Simulation summary

Within r2SCAN+rVV10, Cu2 Ru1 S3 (Pca2_1, orthorhombic) is found to have a unit cell volume (72 atoms) of 1056 Å³. Co3 Mn1 Si4 U2 (P-4m2, tetragonal) was studied in r²SCAN, where its unit cell volume (Z = 1) equals 148.3 Å³.